When a Nb$_3$W gate electrode on HfO$_2$ is calculated with r2SCAN with HSE06 band edges (remark: a learned potential made the glass; doubtful), the p-type SBH is 4.09 eV. When a Mn$_3$Ru gate electrode on HfSiO$_4$ is calculated with r2SCAN with HSE06 band edges (remark: a learned potential made the glass; doubtful), the p-type SBH is 4.28 eV. When a crystalline Y gate electrode on HfSiO$_4$, interfacial oxygen 4.5 nm⁻² is calculated with r2SCAN with HSE06 band edges (remark: a learned potential made the glass; doubtful), the p-type SBH is 5.141 eV. We ran r2SCAN+rVV10 with HSE06 band edges on a TiSe$_2$ contact to ML BiOBr (remark: this method failed a lab check: a barrier's change between two contacts, against spectra) and found that its p-type SBH is 2.561 eV. We ran r2SCAN with HSE06 band edges on a ReRh gate electrode on SiO$_2$ (remark: a learned potential made the glass; doubtful) and found that its p-type SBH is 4.886 eV. We ran r2SCAN with HSE06 band edges on a Cr$_3$Ag gate electrode on Al$_2$O$_3$ (remark: a learned potential made the glass; doubtful) and found that its p-type SBH is 4.258 eV. When a largely disordered AlCd gate electrode on ZrO$_2$ is calculated with r2SCAN with HSE06 band edges (remark: a learned potential made the glass; doubtful), the p-type SBH is 4.307 eV. We ran r2SCAN with hybrid band edges on amorphous Si0.8P0.2O2.1 on 4H-SiC (remark: a learned potential made the glass) and found that its hole barrier height is 2.48 eV. When the HfSnO$_4$–GaN interface is calculated with r2SCAN with hybrid band edges (remark: a learned potential made the glass), the hole barrier height is 1.096 eV. When Bi3Nb on amorphous SiO2 is calculated with r2SCAN with HSE06 band edges (remark: a learned potential made the glass; doubtful), the p-type SBH is 5.18 eV. We ran r2SCAN with hybrid band edges on the Nb$_{0.8}$Si$_{0.2}$O$_{1.75}$N$_{0.44}$–4H-SiC interface (remark: a learned potential made the glass) and found that its hole barrier height is 1.172 eV. We ran r2SCAN with HSE06 band edges on a Co$_3$Os gate electrode on ZrO$_2$ (remark: a learned potential made the glass; doubtful) and found that its p-type SBH is 3.446 eV. When a SbW gate electrode on HfO$_2$ is calculated with r2SCAN with HSE06 band edges (remark: a learned potential made the glass; doubtful), the p-type SBH is 3.40 eV. When the Mg$_{0.7}$Y$_{0.3}$O$_{1.15}$–4H-SiC interface is calculated with r2SCAN with hybrid band edges (remark: a learned potential made the glass), the hole barrier height is 2.642 eV. We ran r2SCAN with HSE06 band edges on a Pt$_3$Ta gate electrode on SiO$_2$ (remark: a learned potential made the glass; doubtful) and found that its p-type SBH is 4.465 eV. When a crystalline MoNbN$_2$ gate electrode on HfSiO$_4$ is calculated with r2SCAN with HSE06 band edges (remark: a learned potential made the glass; doubtful), the p-type SBH is 4.657 eV. We ran r2SCAN with HSE06 band edges on a crystalline W$_3$TaN$_4$ gate electrode on ZrO$_2$, interfacial oxygen 7 nm⁻² (remark: a learned potential made the glass; doubtful) and found that its p-type SBH is 2.974 eV. We ran r2SCAN with HSE06 band edges on crystalline Zr3NbN4 on amorphous HfO2 with 2 O/nm² between them (remark: a learned potential made the glass; doubtful) and found that its p-type SBH is 3.784 eV. When a largely disordered Al$_3$Y gate electrode on HfO$_2$, interfacial oxygen 7 nm⁻² is calculated with r2SCAN with HSE06 band edges (remark: a learned potential made the glass; doubtful), the p-type SBH is 4.617 eV. We ran r2SCAN with hybrid band edges on the Si$_{0.6}$Al$_{0.4}$O$_{1.54}$N$_{0.17}$–GaN interface (remark: a learned potential made the glass) and found that its hole barrier height is 0.775 eV. We ran r2SCAN with HSE06 band edges on a crystalline AlOs gate electrode on HfO$_2$, interfacial oxygen 7 nm⁻² (remark: a learned potential made the glass; doubtful) and found that its p-type SBH is 3.624 eV. When crystalline NbTi on amorphous ZrO2 with 7 O/nm² between them is calculated with r2SCAN with HSE06 band edges (remark: a learned potential made the glass; doubtful), the p-type SBH is 4.147 eV. When an Y$_3$Au gate electrode on HfO$_2$ is calculated with r2SCAN with HSE06 band edges (remark: a learned potential made the glass; doubtful), the p-type SBH is 4.64 eV. We ran r2SCAN with HSE06 band edges on a CaPt gate electrode on HfO$_2$ (remark: a learned potential made the glass; doubtful) and found that its p-type SBH is 4.601 eV. We ran r2SCAN with HSE06 band edges on Ni3Si on amorphous ZrO2 (remark: a learned potential made the glass; doubtful) and found that its p-type SBH is 3.491 eV. When an OsPt gate electrode on HfO$_2$ is calculated with r2SCAN with HSE06 band edges (remark: a learned potential made the glass; doubtful), the p-type SBH is 3.02 eV. When crystalline AlV on amorphous Al2O3 with 4.5 O/nm² between them is calculated with r2SCAN with HSE06 band edges (remark: a learned potential made the glass; doubtful), the p-type SBH is 4.549 eV. When an Os$_3$Ag gate electrode on Al$_2$O$_3$ is calculated with r2SCAN with HSE06 band edges (remark: a learned potential made the glass; doubtful), the p-type SBH is 4.189 eV. When crystalline HfWN2 on amorphous HfO2 is calculated with r2SCAN with HSE06 band edges (remark: a learned potential made the glass; doubtful), the p-type SBH is 3.48 eV. When a MoPb gate electrode on HfSiO$_4$ is calculated with r2SCAN with HSE06 band edges (remark: a learned potential made the glass; doubtful), the p-type SBH is 4.548 eV. We ran r2SCAN with hybrid band edges on amorphous Ti0.9Ta0.1O2.05 on 4H-SiC (remark: a learned potential made the glass) and found that its hole barrier height is 1.804 eV. When a crystalline MoTiN$_2$ gate electrode on HfSiO$_4$, interfacial oxygen 2 nm⁻² is calculated with r2SCAN with HSE06 band edges (remark: a learned potential made the glass; doubtful), the p-type SBH is 4.002 eV.